Li9SiSn2 in P2/m, no. 10 | r2SCAN meta-GGA | unit cell volume (Z = 2): 404.2 Å³ | volume per atom: 16.84 Å³
O4SiSn in Cmmm, no. 65 | DFT (PBE) | unit-cell volume: 122.5 Å³ | number of formula units Z: 2 | volume per atom: 10.21 Å³
AgIn4Ni in P4/mmm, no. 123 | DFT (PBEsol) | unit-cell volume (Z = 1): 126.9 Å³
Ba3LaN8Ti2Zr2 in Cm, no. 8 | r2SCAN+rVV10 | cell volume: 524.2 Å³ | number of atoms in the cell: 32 | volume per atom: 16.38 Å³